Computed values

r2SCAN with HSE06 band edges gives F on O's site in BiB2O4F [P32] (site 3a at 0.15 0.59 0.31) (remark: further charges may be stable) a trap level E_t − E_v (+/−) of 4.29 eV and a trap depth E_c − E_t (+/−) of 1.66 eV. DFT-r2SCAN gives HfSnO4 [No. 65] a mean Bader atomic volume of hafnium of 9.9 Å^3, a mean Bader atomic volume of tin of 10.0 Å^3 and a mean Bader atomic volume of oxygen of 13.6 Å^3. r2SCAN+rVV10 predicts that molybdenum ditelluride [No. 187] has a ratio of bulk to shear moduli (K/G) of 1.78, a v_l of 2.98 km s⁻¹, a shear wave velocity of 1.69 km s⁻¹, an average sound speed v_avg of 1.87 km s⁻¹, a θ_D of 188 K and a minimum lattice thermal conductivity of 0.40 W/m-K. DFT-r2SCAN gives Rb2CoAgH6 [No. 164] a rubidium electric field gradient (V_zz) of 5.29 ×10²¹ V/m², a quadrupole asymmetry parameter for rubidium of 0.00, a Rb quadrupolar coupling magnitude of 17.1 MHz, a frequency of the uppermost Rb NQR line of 8.54 MHz, a cobalt electric field gradient (V_zz) of 1.53 ×10²¹ V/m² and a quadrupole asymmetry parameter for cobalt of 0.00. r2SCAN+rVV10 predicts that Pt3Sn (111) deposited on GaN (11−20) (remark: this method failed its lab check) has an interface separation energy of 2.23 J/m2, a W_ad (capped at 2γ_metal) of 2.23 J/m2 and a Young contact angle θ_Y of 72 degrees. HSE06 + SOC gives n-type carriers in Ag2CdGeTeSe3 [No. 8] a maximum power factor divided by relaxation time at 300 K of 1.2 ×10¹⁰ W/(m K² s), a maximum power factor divided by relaxation time at 600 K of 3.8 ×10¹⁰ W/(m K² s) and a maximum power factor divided by relaxation time at 900 K of 10 ×10¹⁰ W/(m K² s). a photovoltaic cell's simulation (drift-diffusion, with HSE06's gap and AMSET on r2SCAN's bands) gives Ca2CuZn2P3 [No. 194] a PCE under a 405 nm laser of 10.7 %, a FF (laser, λ = 405 nm) of 71 %, a short-circuit responsivity under a 405 nm laser of 326 mA/W and an open-circuit voltage (V_OC) at a laser wavelength of 405 nm of 0.46 V. r2SCAN+U+rVV10 gives O1-NiO2 [P-3m1] (at 300 K) a median group velocity v_g of the heat carriers in the direction of maximum thermal conductivity of 4.6 km s⁻¹ and a median lifetime of phonons carrying heat along the best-conducting direction of 27 ps. r2SCAN+rVV10 gives C5H10Cl4N3O2P3 [P-1] an energy separation between the two highest valence bands of 0.00 eV. r2SCAN+rVV10 predicts that Pb3Tb14Se24 [No. 5] (remark: 4f moments left out) has a magnetization M of 0.00 Bohr magnetons per atom. DFT-PBEsol gives BaCuGa3 [No. 107] a N(E) within ~0.2 eV of E_F of 0.419 states/eV per atom, an isotropic shear modulus μ (Hill approximation) of 34.05 GPa, a modulus of elasticity (Hill average) of 86.22 GPa, a C11 of 107.1 GPa, a C12 of 24.19 GPa and a C13 of 50.16 GPa. PBE0 gives RbAuH2S2 [No. 6] a calculated E_g^dir of 3.052 eV.